DFT results

r²SCAN predicts that triclinic Sc₇ZrO₄ [P1] has a cell volume V of 186.8 Å³ and a number of formula units Z of 1.
GGA-PBEsol gives rhombohedral NaLuSe₂ [R3̄m] a cell volume V (hexagonal axes, Z = 3) of 287.7 Å³.
r²SCAN gives monoclinic Pd₈ZnSi₂ [C2/m] a cell volume V (Z = 2) of 320.8 Å³.
MACE-MPA-0 (machine-learned potential) gives orthorhombic ordered Sn₀.₅Si₀.₅O₂ [Cmmm] a cell volume V of 122.6 Å³ and a number of atoms in the cell of 12.
r²SCAN gives monoclinic Au₃BiSe₄ [C2/m] a cell volume V (Z = 2) of 378.8 Å³ and a volume per atom of 23.68 Å³.
r²SCAN+rVV10 predicts that Ir2CoNi [I-4m2] (remark: doubtful: a missing or small moment may come from starting with too little spin, or none) has a cell volume V of 97.34 Å³, a number of atoms in the cell of 8 and a volume per atom of 12.17 Å³.
EAM (force field) predicts that D019 MoCo₃ has a cell volume V of 97.70 Å³, a number of formula units Z of 2 and a volume per atom of 12.21 Å³.
SevenNet-l3i5 (machine-learned potential) gives rhombohedral CdHfAs₂ [R3̄m] a cell volume V (hexagonal axes, 12 atoms) of 265.7 Å³.